Simulation summary

HSE run on alpha-Al2O3, C-C pair (C_Al–C_O) (remark: a level of C_Al–C_O may be missing) finished: metastable transition level above valence band (-1/-2) = 6.37 eV, metastable transition level below conduction band (-1/-2) = 1.74 eV, metastable transition level above valence band (-2/-3) = 5.09 eV, metastable transition level below conduction band (-2/-3) = 3.01 eV
r2SCAN+SOC run on MnPt3Sb4Sr2 (#115) finished: magnetic anisotropy constant = -0.34 MJ/m³, magnetic anisotropy energy = -0.51 meV per magnetic atom, spin magnetisation = 0.21 T
r²SCAN run on Ho7Au2Te2 (C2/m) finished: states at the Fermi level = 0.57 per eV per atom
r²SCAN run on Be5Fe (211) (#216) finished: surface energy = 2.21 J/m²
PET-OMat-S (machine-learned potential) run on ordered PbSe0.75S0.25 (#8) finished: lowest optical phonon at the zone centre (negative if imaginary) = 17.91 cm⁻¹
LAK run on AlCu3 (#194) (remark: doubtful: it includes the strain energy of another functional's geometry) finished: energy of formation = -0.16 eV per atom [experimental value: AlCu3 (phase not stated): formation enthalpy = -16.8 kcal/mol (298 K)]
r²SCAN run on Ba2Ga4Ge3In (#115) finished: permittivity at 633 nm (ε1) = 3.7, permittivity at 633 nm (ε2) = 23
r²SCAN run on AsCaO6Rh (#163) finished: elastic constant (C11) = 270 GPa, elastic constant (C12) = 136 GPa, elastic constant (C13) = 67.6 GPa, elastic constant (C33) = 129 GPa, elastic constant (C44) = 49.4 GPa, elastic constant (C15) = 19.8 GPa
r²SCAN run on BaRu(BO3)2 (R-3c) finished: mean spins with what they induce (Ru) = 2 μB
r²SCAN run on Nb5Ru10ZnB4 (P4/m) finished: absorption of a small sphere in water (400 to 700 nm) = 6.7 μm²/μm³, absorption of a small sphere in water (700 to 1350 nm) = 2.3 μm²/μm³
r²SCAN run on CaFe3La2Ru3Si6 (#119) finished: volume = 17.1 Å³ per atom
r²SCAN run on ordered K0.5Na0.5OH (#140) finished: field gradient Vzz (H) = 4.65 ×10²¹ V/m², field gradient's asymmetry (H) = 0.01, quadrupole coupling size (H) = 0.321 MHz, highest NQR line (H) = 0.241 MHz